In₂Te₃ (diindium tritelluride) (Imm2) / r2SCAN+rVV10 shifted to the HSE06 gap / refractive index at long wavelengths 3.01 / electronic permittivity 9.04 / refractive index at 589 nm 3.66 / birefringence at long wavelengths 0.126 / birefringence at 589 nm 0.575 / onset of direct absorption at 1 per μm 1.31 eV